Formula & Space group & Method & Cell volume V (hexagonal axes) [Å³] & Number of formula units Z \\
\hline
RuCo3Si8 & R-3m & DFT-PBEsol & 469.7 & 3 \\